At the r2SCAN+SOC level, electron carriers in orthorhombic Sr3As4 [Fdd2] (remark: The undoped crystal's own electrons and holes change the coefficient by 10 μV/K or more up to 10¹⁹ per cm³ at 900 K, and the second set's often at heavier doping and lower temperature too. Those values hang on the gap, and on giving electrons and holes the same relaxation time. r2SCAN usually makes a gap too narrow. HSE06 gives these bands a gap of 1.12 eV) shows an absolute Seebeck coefficient S(T = 900 K) at doping level N = 1e+18 cm⁻³ of -410 μV/K, an absolute Seebeck coefficient S(T = 900 K) at doping level N = 1e+19 cm⁻³ of -457 μV/K, an absolute Seebeck coefficient S(T = 900 K) at doping level N = 1e+20 cm⁻³ of -276 μV/K and an absolute Seebeck coefficient S(T = 900 K) at doping level N = 1e+21 cm⁻³ of -107 μV/K. At the r2SCAN+SOC level, electron carriers in monoclinic NaInCr2O8·2H2O [C2/m] shows an absolute Seebeck coefficient S(T = 900 K) at doping level N = 1e+18 cm⁻³ of -828 μV/K, an absolute Seebeck coefficient S(T = 900 K) at doping level N = 1e+19 cm⁻³ of -630 μV/K, an absolute Seebeck coefficient S(T = 900 K) at doping level N = 1e+20 cm⁻³ of -431 μV/K and an absolute Seebeck coefficient S(T = 900 K) at doping level N = 1e+21 cm⁻³ of -232 μV/K. According to r2SCAN+SOC, electron carriers in rhombohedral RbBrF6 [R-3m] (remark: The electrons are so heavy that they may hop rather than move in bands, which the calculation assumes) has an absolute Seebeck coefficient S(T = 900 K) at doping level N = 1e+18 cm⁻³ of -831 μV/K, an absolute Seebeck coefficient S(T = 900 K) at doping level N = 1e+19 cm⁻³ of -633 μV/K, an absolute Seebeck coefficient S(T = 900 K) at doping level N = 1e+20 cm⁻³ of -434 μV/K and an absolute Seebeck coefficient S(T = 900 K) at doping level N = 1e+21 cm⁻³ of -232 μV/K. At the HSE06+SOC level, p-type carriers in monoclinic YSe2 [P2_1/c] shows an absolute Seebeck coefficient S(T = 900 K) at doping level N = 1e+18 cm⁻³ of 289 μV/K, an absolute Seebeck coefficient S(T = 900 K) at doping level N = 1e+19 cm⁻³ of 409 μV/K, an absolute Seebeck coefficient S(T = 900 K) at doping level N = 1e+20 cm⁻³ of 243 μV/K and an absolute Seebeck coefficient S(T = 900 K) at doping level N = 1e+21 cm⁻³ of 60 μV/K. At the r2SCAN+SOC level, p-type carriers in tetragonal NiRhAs [P4/nmm] (remark: The undoped crystal's own electrons and holes change the coefficient by 10 μV/K or more up to 10²¹ per cm³ at 300 K, up to 10²¹ at 600 K and up to 10²¹ at 900 K, and the second set's often at heavier doping and lower temperature too. Those values, of which some even have their sign reversed, hang on the overlap, and on giving electrons and holes the same relaxation time. r2SCAN can close a real gap. HSE06 gives these bands no gap) shows an absolute Seebeck coefficient S(T = 900 K) at doping level N = 1e+18 cm⁻³ of -15 μV/K, an absolute Seebeck coefficient S(T = 900 K) at doping level N = 1e+19 cm⁻³ of -15 μV/K, an absolute Seebeck coefficient S(T = 900 K) at doping level N = 1e+20 cm⁻³ of -15 μV/K and an absolute Seebeck coefficient S(T = 900 K) at doping level N = 1e+21 cm⁻³ of -15 μV/K. At the HSE06+SOC level, holes in BiNbO4 [C2/c] shows an absolute Seebeck coefficient S(T = 900 K) at doping level N = 1e+18 cm⁻³ of 730 μV/K, an absolute Seebeck coefficient S(T = 900 K) at doping level N = 1e+19 cm⁻³ of 532 μV/K, an absolute Seebeck coefficient S(T = 900 K) at doping level N = 1e+20 cm⁻³ of 335 μV/K and an absolute Seebeck coefficient S(T = 900 K) at doping level N = 1e+21 cm⁻³ of 147 μV/K. At the HSE06+SOC level, electron carriers in half-Heusler ThPtSn shows an absolute Seebeck coefficient S(T = 900 K) at doping level N = 1e+18 cm⁻³ of -402 μV/K, an absolute Seebeck coefficient S(T = 900 K) at doping level N = 1e+19 cm⁻³ of -512 μV/K, an absolute Seebeck coefficient S(T = 900 K) at doping level N = 1e+20 cm⁻³ of -323 μV/K and an absolute Seebeck coefficient S(T = 900 K) at doping level N = 1e+21 cm⁻³ of -145 μV/K. According to r2SCAN+SOC, electrons in Hf2TlC [P63/mmc] (remark: The undoped crystal's own electrons and holes change the coefficient by 10 μV/K or more up to 10²¹ per cm³ at 300 K, up to 10²¹ at 600 K and up to 10²¹ at 900 K, and the second set's often at heavier doping and lower temperature too. Those values, of which some even have their sign reversed, hang on the overlap, and on giving electrons and holes the same relaxation time. r2SCAN can close a real gap. HSE06 gives these bands no gap) has an absolute Seebeck coefficient S(T = 900 K) at doping level N = 1e+18 cm⁻³ of 16 μV/K, an absolute Seebeck coefficient S(T = 900 K) at doping level N = 1e+19 cm⁻³ of 16 μV/K, an absolute Seebeck coefficient S(T = 900 K) at doping level N = 1e+20 cm⁻³ of 16 μV/K and an absolute Seebeck coefficient S(T = 900 K) at doping level N = 1e+21 cm⁻³ of 14 μV/K. At the r2SCAN+SOC level, electrons in MgSc2HfO6 [R3] shows an absolute Seebeck coefficient S(T = 900 K) at doping level N = 1e+18 cm⁻³ of -896 μV/K, an absolute Seebeck coefficient S(T = 900 K) at doping level N = 1e+19 cm⁻³ of -697 μV/K, an absolute Seebeck coefficient S(T = 900 K) at doping level N = 1e+20 cm⁻³ of -499 μV/K and an absolute Seebeck coefficient S(T = 900 K) at doping level N = 1e+21 cm⁻³ of -300 μV/K. According to r2SCAN+SOC, electron carriers in rhombohedral RbSmSe2 [R-3m] has an absolute Seebeck coefficient S(T = 900 K) at doping level N = 1e+18 cm⁻³ of -678 μV/K, an absolute Seebeck coefficient S(T = 900 K) at doping level N = 1e+19 cm⁻³ of -480 μV/K, an absolute Seebeck coefficient S(T = 900 K) at doping level N = 1e+20 cm⁻³ of -286 μV/K and an absolute Seebeck coefficient S(T = 900 K) at doping level N = 1e+21 cm⁻³ of -117 μV/K. At the r2SCAN+SOC level, electron carriers in orthorhombic LaInS3 [Pnma] shows an absolute Seebeck coefficient S(T = 900 K) at doping level N = 1e+18 cm⁻³ of -630 μV/K, an absolute Seebeck coefficient S(T = 900 K) at doping level N = 1e+19 cm⁻³ of -436 μV/K, an absolute Seebeck coefficient S(T = 900 K) at doping level N = 1e+20 cm⁻³ of -241 μV/K and an absolute Seebeck coefficient S(T = 900 K) at doping level N = 1e+21 cm⁻³ of -64 μV/K. According to HSE06+SOC, electrons in Zn2AlAsO6 [C2/c] has an absolute Seebeck coefficient S(T = 900 K) at doping level N = 1e+18 cm⁻³ of -494 μV/K, an absolute Seebeck coefficient S(T = 900 K) at doping level N = 1e+19 cm⁻³ of -299 μV/K and an absolute Seebeck coefficient S(T = 900 K) at doping level N = 1e+20 cm⁻³ of -126 μV/K. According to HSE06+SOC, p-type carriers in monoclinic WSiO5 [C2/c] has an absolute Seebeck coefficient S(T = 900 K) at doping level N = 1e+18 cm⁻³ of 819 μV/K, an absolute Seebeck coefficient S(T = 900 K) at doping level N = 1e+19 cm⁻³ of 621 μV/K, an absolute Seebeck coefficient S(T = 900 K) at doping level N = 1e+20 cm⁻³ of 423 μV/K and an absolute Seebeck coefficient S(T = 900 K) at doping level N = 1e+21 cm⁻³ of 226 μV/K. At the r2SCAN+SOC level, electrons in C2H6KN4O4P [Fdd2] (remark: The electrons are so heavy that they may hop rather than move in bands, which the calculation assumes) shows an absolute Seebeck coefficient S(T = 900 K) at doping level N = 1e+18 cm⁻³ of -853 μV/K, an absolute Seebeck coefficient S(T = 900 K) at doping level N = 1e+19 cm⁻³ of -654 μV/K, an absolute Seebeck coefficient S(T = 900 K) at doping level N = 1e+20 cm⁻³ of -456 μV/K and an absolute Seebeck coefficient S(T = 900 K) at doping level N = 1e+21 cm⁻³ of -256 μV/K. At the HSE06+SOC level, p-type carriers in tetragonal HgAl2Te4 [I-4] shows an absolute Seebeck coefficient S(T = 900 K) at doping level N = 1e+18 cm⁻³ of 658 μV/K, an absolute Seebeck coefficient S(T = 900 K) at doping level N = 1e+19 cm⁻³ of 462 μV/K, an absolute Seebeck coefficient S(T = 900 K) at doping level N = 1e+20 cm⁻³ of 276 μV/K and an absolute Seebeck coefficient S(T = 900 K) at doping level N = 1e+21 cm⁻³ of 120 μV/K. According to HSE06+SOC, electron carriers in monoclinic Ba8In8O19 [Cm] has an absolute Seebeck coefficient S(T = 900 K) at doping level N = 1e+18 cm⁻³ of -556 μV/K, an absolute Seebeck coefficient S(T = 900 K) at doping level N = 1e+19 cm⁻³ of -360 μV/K, an absolute Seebeck coefficient S(T = 900 K) at doping level N = 1e+20 cm⁻³ of -173 μV/K and an absolute Seebeck coefficient S(T = 900 K) at doping level N = 1e+21 cm⁻³ of -27 μV/K. According to r2SCAN+SOC, electron carriers in trigonal BaAgInF6 [P312] has an absolute Seebeck coefficient S(T = 900 K) at doping level N = 1e+18 cm⁻³ of -569 μV/K, an absolute Seebeck coefficient S(T = 900 K) at doping level N = 1e+19 cm⁻³ of -371 μV/K and an absolute Seebeck coefficient S(T = 900 K) at doping level N = 1e+20 cm⁻³ of -184 μV/K. At the HSE06+SOC level, holes in BaBPO5 [P3121] shows an absolute Seebeck coefficient S(T = 900 K) at doping level N = 1e+18 cm⁻³ of 727 μV/K, an absolute Seebeck coefficient S(T = 900 K) at doping level N = 1e+19 cm⁻³ of 529 μV/K, an absolute Seebeck coefficient S(T = 900 K) at doping level N = 1e+20 cm⁻³ of 330 μV/K and an absolute Seebeck coefficient S(T = 900 K) at doping level N = 1e+21 cm⁻³ of 130 μV/K. According to r2SCAN+SOC, p-type carriers in tetragonal NaBa4CuO4(CO3)2 [I-42m] has an absolute Seebeck coefficient S(T = 900 K) at doping level N = 1e+18 cm⁻³ of 728 μV/K, an absolute Seebeck coefficient S(T = 900 K) at doping level N = 1e+19 cm⁻³ of 533 μV/K, an absolute Seebeck coefficient S(T = 900 K) at doping level N = 1e+20 cm⁻³ of 335 μV/K and an absolute Seebeck coefficient S(T = 900 K) at doping level N = 1e+21 cm⁻³ of 145 μV/K. At the r2SCAN+SOC level, p-type carriers in hexagonal DyAuGe [P6_3mc] (remark: The undoped crystal's own electrons and holes change the coefficient by 10 μV/K or more up to 10²⁰ per cm³ at 300 K, up to 10²⁰ at 600 K and up to 10²⁰ at 900 K, and the second set's often at heavier doping and lower temperature too. Those values, of which some even have their sign reversed, hang on the overlap, and on giving electrons and holes the same relaxation time. r2SCAN can close a real gap. In the DFT code and without spin-orbit coupling, HSE06 gives these bands no gap) shows an absolute Seebeck coefficient S(T = 900 K) at doping level N = 1e+18 cm⁻³ of -16 μV/K, an absolute Seebeck coefficient S(T = 900 K) at doping level N = 1e+19 cm⁻³ of -15 μV/K, an absolute Seebeck coefficient S(T = 900 K) at doping level N = 1e+20 cm⁻³ of -4 μV/K and an absolute Seebeck coefficient S(T = 900 K) at doping level N = 1e+21 cm⁻³ of 47 μV/K. At the r2SCAN+SOC level, electron carriers in orthorhombic In4Se3 [Pnnm] (remark: The undoped crystal's own electrons and holes change the coefficient by 10 μV/K or more up to 10¹⁸ per cm³ at 600 K and up to 10¹⁹ at 900 K, and the second set's often at heavier doping and lower temperature too. Those values hang on the gap, and on giving electrons and holes the same relaxation time. r2SCAN usually makes a gap too narrow. HSE06 gives these bands a gap of 0.59 eV) shows an absolute Seebeck coefficient S(T = 900 K) at doping level N = 1e+18 cm⁻³ of -219 μV/K, an absolute Seebeck coefficient S(T = 900 K) at doping level N = 1e+19 cm⁻³ of -256 μV/K and an absolute Seebeck coefficient S(T = 900 K) at doping level N = 1e+20 cm⁻³ of -139 μV/K. At the r2SCAN+SOC level, electron carriers in Ni2In-type SrF2 [P6_3/mmc] shows an absolute Seebeck coefficient S(T = 900 K) at doping level N = 1e+18 cm⁻³ of -558 μV/K, an absolute Seebeck coefficient S(T = 900 K) at doping level N = 1e+19 cm⁻³ of -361 μV/K and an absolute Seebeck coefficient S(T = 900 K) at doping level N = 1e+20 cm⁻³ of -176 μV/K. At the HSE06+SOC level, electron carriers in cinnabar (HgS) shows an absolute Seebeck coefficient S(T = 900 K) at doping level N = 1e+18 cm⁻³ of -552 μV/K, an absolute Seebeck coefficient S(T = 900 K) at doping level N = 1e+19 cm⁻³ of -356 μV/K and an absolute Seebeck coefficient S(T = 900 K) at doping level N = 1e+20 cm⁻³ of -176 μV/K. According to HSE06+SOC, holes in Y2Ge2O7 [C2/m] has an absolute Seebeck coefficient S(T = 900 K) at doping level N = 1e+18 cm⁻³ of 835 μV/K, an absolute Seebeck coefficient S(T = 900 K) at doping level N = 1e+19 cm⁻³ of 637 μV/K, an absolute Seebeck coefficient S(T = 900 K) at doping level N = 1e+20 cm⁻³ of 439 μV/K and an absolute Seebeck coefficient S(T = 900 K) at doping level N = 1e+21 cm⁻³ of 244 μV/K. At the HSE06+SOC level, electron carriers in triclinic Nb2Se9 [P-1] shows an absolute Seebeck coefficient S(T = 900 K) at doping level N = 1e+18 cm⁻³ of -727 μV/K, an absolute Seebeck coefficient S(T = 900 K) at doping level N = 1e+19 cm⁻³ of -531 μV/K, an absolute Seebeck coefficient S(T = 900 K) at doping level N = 1e+20 cm⁻³ of -333 μV/K and an absolute Seebeck coefficient S(T = 900 K) at doping level N = 1e+21 cm⁻³ of -136 μV/K. According to r2SCAN+SOC, electrons in Li2MgSi [P-43m] (remark: The undoped crystal's own electrons and holes change the coefficient by 10 μV/K or more up to 10¹⁹ per cm³ at 600 K and up to 10²⁰ at 900 K, and the second set's often at heavier doping and lower temperature too. Those values, of which some even have their sign reversed, hang on the gap, and on giving electrons and holes the same relaxation time. r2SCAN usually makes a gap too narrow. HSE06 gives these bands a gap of 0.49 eV) has an absolute Seebeck coefficient S(T = 900 K) at doping level N = 1e+18 cm⁻³ of 81 μV/K, an absolute Seebeck coefficient S(T = 900 K) at doping level N = 1e+19 cm⁻³ of 25 μV/K, an absolute Seebeck coefficient S(T = 900 K) at doping level N = 1e+20 cm⁻³ of -200 μV/K and an absolute Seebeck coefficient S(T = 900 K) at doping level N = 1e+21 cm⁻³ of -94 μV/K. At the HSE06+SOC level, electron carriers in monoclinic Sr3CaSn4O12 [Pm] shows an absolute Seebeck coefficient S(T = 900 K) at doping level N = 1e+18 cm⁻³ of -503 μV/K, an absolute Seebeck coefficient S(T = 900 K) at doping level N = 1e+19 cm⁻³ of -308 μV/K and an absolute Seebeck coefficient S(T = 900 K) at doping level N = 1e+20 cm⁻³ of -132 μV/K. At the r2SCAN+SOC level, electron carriers in monoclinic SrInF5 [C2/c] shows an absolute Seebeck coefficient S(T = 900 K) at doping level N = 1e+18 cm⁻³ of -578 μV/K, an absolute Seebeck coefficient S(T = 900 K) at doping level N = 1e+19 cm⁻³ of -380 μV/K, an absolute Seebeck coefficient S(T = 900 K) at doping level N = 1e+20 cm⁻³ of -192 μV/K and an absolute Seebeck coefficient S(T = 900 K) at doping level N = 1e+21 cm⁻³ of -60 μV/K. At the r2SCAN+SOC level, p-type carriers in orthorhombic NaLi3Si6 [Pnma] (remark: The undoped crystal's own electrons and holes change the coefficient by 10 μV/K or more up to 10¹⁸ per cm³ at 300 K, up to 10¹⁹ at 600 K and up to 10²⁰ at 900 K, and the second set's often at heavier doping and lower temperature too. Those values hang on the gap, and on giving electrons and holes the same relaxation time. r2SCAN usually makes a gap too narrow. HSE06 gives these bands a gap of 0.47 eV) shows an absolute Seebeck coefficient S(T = 900 K) at doping level N = 1e+20 cm⁻³ of 153 μV/K and an absolute Seebeck coefficient S(T = 900 K) at doping level N = 1e+21 cm⁻³ of 53 μV/K. At the HSE06+SOC level, electron carriers in rhombohedral Li2AgGe [R-3m] shows an absolute Seebeck coefficient S(T = 900 K) at doping level N = 1e+18 cm⁻³ of 9 μV/K, an absolute Seebeck coefficient S(T = 900 K) at doping level N = 1e+19 cm⁻³ of 9 μV/K, an absolute Seebeck coefficient S(T = 900 K) at doping level N = 1e+20 cm⁻³ of 9 μV/K and an absolute Seebeck coefficient S(T = 900 K) at doping level N = 1e+21 cm⁻³ of 9 μV/K. At the HSE06+SOC level, electron carriers in orthorhombic SeO2 [P2_12_12_1] shows an absolute Seebeck coefficient S(T = 900 K) at doping level N = 1e+18 cm⁻³ of -800 μV/K, an absolute Seebeck coefficient S(T = 900 K) at doping level N = 1e+19 cm⁻³ of -602 μV/K, an absolute Seebeck coefficient S(T = 900 K) at doping level N = 1e+20 cm⁻³ of -404 μV/K and an absolute Seebeck coefficient S(T = 900 K) at doping level N = 1e+21 cm⁻³ of -209 μV/K. At the r2SCAN+SOC level, p-type carriers in rhombohedral Sr3(AsO4)2 [R-3m] shows an absolute Seebeck coefficient S(T = 900 K) at doping level N = 1e+18 cm⁻³ of 858 μV/K, an absolute Seebeck coefficient S(T = 900 K) at doping level N = 1e+19 cm⁻³ of 660 μV/K, an absolute Seebeck coefficient S(T = 900 K) at doping level N = 1e+20 cm⁻³ of 462 μV/K and an absolute Seebeck coefficient S(T = 900 K) at doping level N = 1e+21 cm⁻³ of 266 μV/K.